[r²SCAN] tetragonal Ir1 Sr2 Zn7 [P-4m2]: electric field gradient Vzz at Sr = 1.03 ×10²¹ V/m², asymmetry parameter of the electric field gradient at Sr = 0.92, magnitude of CQ(Sr) = 7.56 MHz, highest NQR transition frequency for Sr = 1.17 MHz
[r2SCAN+rVV10] monoclinic S1 Se2 Tl6 [C2/m]: electric field gradient Vzz at Se = -4.19 ×10²¹ V/m², asymmetry parameter of the electric field gradient at Se = 0.47, electric field gradient Vzz at S = -2.72 ×10²¹ V/m², asymmetry parameter of the electric field gradient at S = 0.23, magnitude of CQ(S) = 4.56 MHz, highest NQR transition frequency for S = 2.30 MHz